Calculated properties

r2SCAN+rVV10 gives Br8Li2PaRb (C2/m) a calculated minimum direct band gap with spin-orbit coupling of 1.25 eV.

r²SCAN gives BaCeF8Tl2 (Pmmm) a calculated minimum direct band gap with spin-orbit coupling of 1.03 eV.